{"formula": "orthorhombic SrTm2O4", "sg": "Pnma", "xc": "r²SCAN, Reuss's bound at 300 K", "Reuss bulk modulus at 300 K by r2SCAN [GPa]": 129.0}